Task: estimate the r2SCAN meta-GGA result for Pt3Pd4P2 (space group P-1).
Answer: Vzz(P) 0.98 ×10²¹ V/m² and EFG asymmetry parameter η at the P site 0.56

Q: What does r2SCAN meta-GGA give for AlGa8Mg6 (space group R-3)?
A: The Vzz(Mg) is 0.70 ×10²¹ V/m², the EFG asymmetry parameter η at the Mg site is 0.46, the magnitude of CQ(Mg) is 3.37 MHz, the highest-frequency Mg NQR line is 0.973 MHz, the Vzz(Al) is 1.42 ×10²¹ V/m² and the EFG asymmetry parameter η at the Al site is 0.00.

Task: estimate the r2SCAN meta-GGA result for RbTl(BH4)2 (space group R-3m).
Answer: Vzz(B) 0.032 ×10²¹ V/m², EFG asymmetry parameter η at the B site 0.00, magnitude of CQ(B) 0.031 MHz and highest-frequency B NQR line 0.016 MHz

Task: estimate the r2SCAN meta-GGA result for ε-SnCu3 (space group Pmmn).
Answer: Vzz(Sn) -1.64 ×10²¹ V/m² and EFG asymmetry parameter η at the Sn site 0.30

Q: What does r²SCAN+rVV10 give for SnCdRbBr5 (space group C2/c)?
A: The Vzz(Rb) is 3.68 ×10²¹ V/m², the EFG asymmetry parameter η at the Rb site is 0.08, the magnitude of CQ(Rb) is 11.9 MHz, the highest-frequency Rb NQR line is 5.95 MHz, the Vzz(Cd) is -4.19 ×10²¹ V/m² and the EFG asymmetry parameter η at the Cd site is 0.51.

Task: estimate the r2SCAN meta-GGA result for PtPd2Nb (space group I4/mmm).
Answer: Vzz(Nb) -0.44 ×10²¹ V/m², EFG asymmetry parameter η at the Nb site 0.00, magnitude of CQ(Nb) 3.39 MHz, highest-frequency Nb NQR line 0.565 MHz, Vzz(Pd) 1.52 ×10²¹ V/m² and EFG asymmetry parameter η at the Pd site 0.00

Task: estimate the r2SCAN meta-GGA result for ZrKS2F (space group P2_1/m).
Answer: Vzz(K) -0.81 ×10²¹ V/m², EFG asymmetry parameter η at the K site 0.81, magnitude of CQ(K) 1.18 MHz, highest-frequency K NQR line 0.653 MHz, Vzz(Zr) -4.62 ×10²¹ V/m² and EFG asymmetry parameter η at the Zr site 0.22

Task: estimate the r2SCAN meta-GGA result for La5Co2Cu5 (space group C2/m).
Answer: Vzz(Co) -2.40 ×10²¹ V/m², EFG asymmetry parameter η at the Co site 0.96, magnitude of CQ(Co) 24.4 MHz and highest-frequency Co NQR line 4.71 MHz

Q: What does r2SCAN meta-GGA give for MoHfGe (space group Pnma)?
A: The Vzz(Hf) is 8.32 ×10²¹ V/m², the EFG asymmetry parameter η at the Hf site is 0.41, the magnitude of CQ(Hf) is 678 MHz, the highest-frequency Hf NQR line is 143 MHz, the Vzz(Mo) is -6.63 ×10²¹ V/m² and the EFG asymmetry parameter η at the Mo site is 0.63.

Task: estimate the r²SCAN+rVV10 result for Bi3GaBa3 (space group Cmce).
Answer: Vzz(Ga) -1.73 ×10²¹ V/m², EFG asymmetry parameter η at the Ga site 0.66, magnitude of CQ(Ga) 7.15 MHz and highest-frequency Ga NQR line 3.82 MHz

Task: estimate the r2SCAN meta-GGA result for InNi9Y2 (space group Cmmm).
Answer: Vzz(Y) 7.60 ×10²¹ V/m², EFG asymmetry parameter η at the Y site 0.37, Vzz(In) -16.2 ×10²¹ V/m², EFG asymmetry parameter η at the In site 0.75, magnitude of CQ(In) 303 MHz and highest-frequency In NQR line 48.0 MHz

Task: estimate the r²SCAN+rVV10 result for Pb2Cs2S3 (space group P2_1/c).
Answer: Vzz(Cs) 8.39 ×10²¹ V/m², EFG asymmetry parameter η at the Cs site 0.83, magnitude of CQ(Cs) 0.696 MHz, highest-frequency Cs NQR line 0.138 MHz, Vzz(Pb) -24.8 ×10²¹ V/m² and EFG asymmetry parameter η at the Pb site 0.31

Task: estimate the r²SCAN+rVV10 result for Ag3SeAt (space group P2_1).
Answer: Vzz(Se) -9.13 ×10²¹ V/m², EFG asymmetry parameter η at the Se site 0.56, Vzz(At) 20.3 ×10²¹ V/m² and EFG asymmetry parameter η at the At site 0.77

Q: What does r²SCAN+rVV10 give for Zr2At3Cl3 (space group Amm2)?
A: The Vzz(Zr) is -12.0 ×10²¹ V/m², the EFG asymmetry parameter η at the Zr site is 0.14, the magnitude of CQ(Zr) is 51.0 MHz and the highest-frequency Zr NQR line is 15.2 MHz.

Task: estimate the r²SCAN+rVV10 result for SnRb2Br5Cl (space group I4mm).
Answer: Vzz(Cl) 16.4 ×10²¹ V/m², EFG asymmetry parameter η at the Cl site 0.00, magnitude of CQ(Cl) 32.4 MHz and highest-frequency Cl NQR line 16.2 MHz

Task: estimate the r²SCAN+rVV10 result for Ag2N4H12SO4 (space group P-42_1c).
Answer: Vzz(Ag) -26.0 ×10²¹ V/m², EFG asymmetry parameter η at the Ag site 0.05, Vzz(O) 13.2 ×10²¹ V/m², EFG asymmetry parameter η at the O site 0.03, magnitude of CQ(O) 8.16 MHz and highest-frequency O NQR line 2.45 MHz

Task: estimate the r2SCAN meta-GGA result for CsTaP2O8 (space group C2/m).
Answer: Vzz(Cs) 4.50 ×10²¹ V/m², EFG asymmetry parameter η at the Cs site 0.41, magnitude of CQ(Cs) 0.373 MHz, highest-frequency Cs NQR line 0.079 MHz, Vzz(Ta) 6.09 ×10²¹ V/m² and EFG asymmetry parameter η at the Ta site 0.83

Q: What does r2SCAN meta-GGA give for Ti8Sn2Sb (space group C2/m)?
A: The Vzz(Sn) is 4.72 ×10²¹ V/m², the EFG asymmetry parameter η at the Sn site is 0.14, the Vzz(Sb) is 6.71 ×10²¹ V/m², the EFG asymmetry parameter η at the Sb site is 0.76, the magnitude of CQ(Sb) is 88.1 MHz and the highest-frequency Sb NQR line is 24.3 MHz.

Q: What does r²SCAN+rVV10 give for Ra2MnAs2 (space group Ibam)?
A: The Vzz(As) is -1.01 ×10²¹ V/m², the EFG asymmetry parameter η at the As site is 0.87, the magnitude of CQ(As) is 7.62 MHz and the highest-frequency As NQR line is 4.26 MHz.

Task: estimate the r²SCAN+rVV10 result for Ca2Rb2CsCl7 (space group I4/mmm).
Answer: Vzz(Cs) 1.18 ×10²¹ V/m², EFG asymmetry parameter η at the Cs site 0.00, magnitude of CQ(Cs) 0.098 MHz, highest-frequency Cs NQR line 0.021 MHz, Vzz(Rb) -2.52 ×10²¹ V/m² and EFG asymmetry parameter η at the Rb site 0.00

Task: estimate the r²SCAN+rVV10 result for C5H11N3S (space group P2_1/c).
Answer: Vzz(S) 21.4 ×10²¹ V/m², EFG asymmetry parameter η at the S site 0.53, magnitude of CQ(S) 35.9 MHz and highest-frequency S NQR line 18.8 MHz

Task: estimate the r2SCAN meta-GGA result for VMnP (space group Pnma).
Answer: Vzz(V) -1.12 ×10²¹ V/m², EFG asymmetry parameter η at the V site 0.13, magnitude of CQ(V) 1.41 MHz, highest-frequency V NQR line 0.301 MHz, Vzz(Mn) 1.81 ×10²¹ V/m² and EFG asymmetry parameter η at the Mn site 0.82

Task: estimate the r2SCAN meta-GGA result for Ru5Nb2SiB2 (space group P4/mbm).
Answer: Vzz(Nb) 6.45 ×10²¹ V/m², EFG asymmetry parameter η at the Nb site 0.35, magnitude of CQ(Nb) 49.9 MHz, highest-frequency Nb NQR line 8.24 MHz, Vzz(Si) 2.49 ×10²¹ V/m² and EFG asymmetry parameter η at the Si site 0.00

Task: estimate the r2SCAN meta-GGA result for Al3Mo2Ti4 (space group C2/m).
Answer: Vzz(Mo) 9.29 ×10²¹ V/m², EFG asymmetry parameter η at the Mo site 0.42, magnitude of CQ(Mo) 4.94 MHz and highest-frequency Mo NQR line 1.44 MHz

Task: estimate the r²SCAN+rVV10 result for Bi2InZnBa (space group C2/m).
Answer: Vzz(Ba) 4.21 ×10²¹ V/m², EFG asymmetry parameter η at the Ba site 0.96, magnitude of CQ(Ba) 24.0 MHz, highest-frequency Ba NQR line 13.7 MHz, Vzz(Zn) -2.34 ×10²¹ V/m² and EFG asymmetry parameter η at the Zn site 0.66

Q: What does r²SCAN+rVV10 give for LaInSe2 (space group Amm2)?
A: The Vzz(La) is 2.29 ×10²¹ V/m², the EFG asymmetry parameter η at the La site is 0.54, the magnitude of CQ(La) is 11.4 MHz, the highest-frequency La NQR line is 2.37 MHz, the Vzz(In) is -16.8 ×10²¹ V/m² and the EFG asymmetry parameter η at the In site is 0.21.

Task: estimate the r2SCAN meta-GGA result for FeIr2 (space group Cmcm).
Answer: Vzz(Fe) 1.04 ×10²¹ V/m²

Q: What does r²SCAN+rVV10 give for pyrite-type MnTe2?
A: The Vzz(Mn) is -0.83 ×10²¹ V/m², the EFG asymmetry parameter η at the Mn site is 0.88, the magnitude of CQ(Mn) is 6.62 MHz, the highest-frequency Mn NQR line is 1.78 MHz, the Vzz(Te) is 63.6 ×10²¹ V/m² and the EFG asymmetry parameter η at the Te site is 0.00.

Task: estimate the r2SCAN meta-GGA result for ZnScY (space group Pnma).
Answer: Vzz(Y) -0.80 ×10²¹ V/m², EFG asymmetry parameter η at the Y site 0.91, Vzz(Sc) -1.18 ×10²¹ V/m², EFG asymmetry parameter η at the Sc site 0.10, magnitude of CQ(Sc) 6.28 MHz and highest-frequency Sc NQR line 1.34 MHz

Task: estimate the r²SCAN+rVV10 result for SnGe2Se3 (space group P3m1).
Answer: Vzz(Sn) -4.34 ×10²¹ V/m² and EFG asymmetry parameter η at the Sn site 0.00

Q: What does r2SCAN meta-GGA give for CrNb3B7 (space group Cmcm)?
A: The Vzz(Cr) is -1.82 ×10²¹ V/m², the EFG asymmetry parameter η at the Cr site is 0.03, the magnitude of CQ(Cr) is 6.59 MHz and the highest-frequency Cr NQR line is 3.30 MHz.

Q: What does r2SCAN meta-GGA give for Ca5Pd2Au (space group I4/mcm)?
A: The Vzz(Pd) is -7.35 ×10²¹ V/m², the EFG asymmetry parameter η at the Pd site is 0.20, the magnitude of CQ(Pd) is 117 MHz and the highest-frequency Pd NQR line is 34.9 MHz.